Calculated properties

formula  symmetry  functional  band gap energy Eg at room temperature (phonons calculated with r2SCAN) [eV]
BeTe  F-43m  the try's gap plus its shift to 300 K, by r2SCAN's harmonic phonons, and in part a learned potential's expansion of a structure that it relaxed and DFT didn't  2.25